cesium gold magnesium telluride (CsAuMgTe2) (space group Cmme) by HSE → longest distance from Te to its first shell of neighbours 2.830 Å